First-principles data

With r2SCAN, we obtain for IrRh3 in Pmmm a density of states N(E) averaged over approximately E_F ± 0.2 eV of 1.184 states/eV per atom, an average v_F of 4.555 10⁵ m/s, an unscreened plasma energy averaged over polarisation directions of 9.137 eV and a ⟨ρλ⟩ (orientational average) of 3.823 10⁻¹⁶ Ω m².
Calculations on Pu2H4Se in R-3m with HSE06 yield a theoretical energy band gap of 2.43 eV.
With r2SCAN, we obtain for MgZn2F6 in P42/mnm a bulk-to-shear modulus ratio of 2.65, a speed of longitudinal sound waves of 6.22 km s⁻¹, a shear wave velocity of 3.12 km s⁻¹, an average sound velocity of 3.49 km s⁻¹, a Debye characteristic temperature of 464 K and a minimum lattice thermal conductivity of 1.4 W/m·K.
With PET-OMat-S (machine-learned potential), we obtain for TiFeNiAl in F-43m (+1.5% biaxial strain in the (001) plane) (remark: without LO-TO splitting) an ω_max(Γ) of 343 cm⁻¹.
With r2SCAN, we obtain for Mg4PdIn3 in P4/mmm a mean atoms-in-molecules (AIM) basin volume for Mg of 7.3 Å^3, a mean atoms-in-molecules (AIM) basin volume for Pd of 30.5 Å^3 and a mean atoms-in-molecules (AIM) basin volume for In of 35.8 Å^3.
With HSE06, we obtain for CsTiVF6 in Imma a theoretical direct band gap of 1.77 eV.
Calculations on In4AsSe3 in I4/mmm with r2SCAN+rVV10 yield an In 5s partial density of states at the Fermi level per eV per In atom of 0.27, an In 5p partial density of states at the Fermi level per eV per In atom of 0.13, an As 4s partial density of states at the Fermi level per eV per As atom of 0.023, an As 4p partial density of states at the Fermi level per eV per As atom of 0.21 and a Se 4p partial density of states at the Fermi level per eV per Se atom of 0.23.
Calculations on K2NaSbSe2S2 in Fmm2 with r2SCAN+rVV10 yield a bulk modulus B_0 of 21 GPa.
Calculations on a neutral missing copper atom (V_Cu) in cesium copper tribromide in C2221 (pure-element reservoirs, 40-atom supercell) with r2SCAN (remark: doubtful: the cells may be in different spin or electronic states, so their differences needn't come from the stated change) yield a defect formation energy of 1.37 eV.
Calculations on SrAsS3 in P21/c with r2SCAN+rVV10 yield a bandgap pressure coefficient α_P of -18.0 meV/GPa, a theoretical derivative of the band gap with respect to ln V of 0.60 eV, a theoretical slope of the minimum direct gap vs. ln(V/V_0) of -0.11 eV and a B of 33.1 GPa.
With PBE0, we obtain for a gallium atom occupying an aluminum lattice site (Ga_Al) in theta-aluminium oxide (remark: at or just beyond a band edge in HSE06) an acceptor ionization energy (0/−1) of 7.21 eV and a (0/−1) CTL below the CBM of 0.11 eV.
With r2SCAN+rVV10, we obtain for the (10-14) surface of KBiSe2 in R-3m (ending in Se over KBi, from the bulk band edges) an E_vac − E_VBM of 4.89 eV.
Calculations on Zr4Mo2C3P3 in C2/c with r2SCAN yield a barycentre of the filled part of the P 3p band referenced to the Fermi energy of -3.64 eV.
Calculations on Cs2GeCl6 in Fm-3m with r2SCAN+rVV10 yield an energy spacing of the two uppermost valence bands of 0.00 eV.
Calculations on Ba2Cd2Sb3 in C2/m with r2SCAN+rVV10 yield a C44 of 31.6 GPa, a C55 of 26.0 GPa, a C66 of 18.9 GPa, a C15 of -7.8 GPa, a C25 of 2.7 GPa and a C35 of -3.4 GPa.
With PBEsol, we obtain for PtAu2Zn in P4mm a ⟨ρλ⟩ (orientational average) of 10.08 10⁻¹⁶ Ω m², a basal-plane ρλ of 10.30 10⁻¹⁶ Ω m², a ρλ along the c-axis of 9.664 10⁻¹⁶ Ω m², a ν_H of 0.398, an isotropic aggregate V_P of 3.664 km s⁻¹ and a speed of sound (shear waves, polycrystal) of 1.508 km s⁻¹.
Calculations on ordered Rb0.8K0.2At in Immm with r2SCAN+rVV10 yield a theoretical energy band gap of 3.53 eV.
Calculations on Ni4PtSn in P6/mmm with r2SCAN with spin–orbit coupling yield a total spin magnetisation (μ₀M_spin) of 0.31 T.
Calculations on BaPd2As2 in P4/nmm with r2SCAN yield a plasma energy ħω_p of 4.07 eV, an RMS Fermi velocity of 4.86 ×10⁵ m/s, a ρ_0λ product of 16.4 ×10⁻¹⁶ Ω m², a minimum plasma frequency of 1.29 eV, a maximum plasma frequency of 4.91 eV and a resistivity–mean free path product along the best axis of 11.4 ×10⁻¹⁶ Ω m².
With r2SCAN with HSE06 band edges, we obtain for Zr on Sc's site in B-type Sc2O3 in C2/m (site 4i at 0.14 0 0.49) (remark: further charges may be stable) a luminescence band width at 300 K for capture of a hole by the defect with charge 0 of 0.46 eV.
Calculations on SnTeSe4 in P2/m with r2SCAN+rVV10 yield a bulk-to-shear modulus ratio of 1.83, a speed of longitudinal sound waves of 2.98 km s⁻¹, a shear wave velocity of 1.67 km s⁻¹, an average sound velocity of 1.86 km s⁻¹, a Debye characteristic temperature of 184 K and a minimum lattice thermal conductivity of 0.39 W/m·K.
Calculations on CeSe2I2 in C2/m with r2SCAN with spin–orbit coupling yield a spin splitting of the valence band of 0.00 meV, a linear spin-splitting coefficient for holes of 0.00 eV Å, a conduction-band spin splitting of 0.00 meV and a linear spin-splitting coefficient of the conduction band of 0.00 eV Å.
With HSE06 with spin–orbit coupling, we obtain for electrons in InP5 in Pmc21 an absolute Seebeck coefficient S(T = 900 K) at doping level N = 1e+18 cm⁻³ of -427 μV/K, an absolute Seebeck coefficient S(T = 900 K) at doping level N = 1e+19 cm⁻³ of -453 μV/K, an absolute Seebeck coefficient S(T = 900 K) at doping level N = 1e+20 cm⁻³ of -269 μV/K and an absolute Seebeck coefficient S(T = 900 K) at doping level N = 1e+21 cm⁻³ of -124 μV/K.
Calculations on C7H4AgNO5 in P21/c with r2SCAN+rVV10 yield a m_e* of 2.20 m_0.